DFT results

Compound	Space group	Functional	Daylight through a 10 nm film [%]	Width of hyperbolic range [eV]	Mean interband ε2 from 800 to 2500 nm
Bi2F8Rb	C2/m	DFT-r2SCAN	93	0.37	0.67
NiAs-type chromium monoselenide	-	DFT-r2SCAN	71	0.00	18
CSc3Se2	Immm	DFT-r2SCAN	47	0.38	1.6
Al4AuPd	P4/mmm	DFT-r2SCAN	69	0.00	15